Calculated properties

DFT (r2SCAN) gives a-Ta0.77N0.23 (remark: a learned potential made the glass; some cells are partly ordered; this method failed its lab check) a κ_tot at 600 K of 8.19 W/m·K.
DFT (r2SCAN) predicts that amorphous Ti0.57Cu0.33B0.1 alloy (remark: a learned potential made the glass; this method failed its lab check) has a κ_tot at 100 K of 1.82 W/m·K, a κ_tot at 150 K of 2.56 W/m·K, a κ_tot at 200 K of 3.24 W/m·K, a κ_tot at 250 K of 3.89 W/m·K, a κ_tot at 400 K of 5.80 W/m·K and a κ_tot at 500 K of 7.08 W/m·K.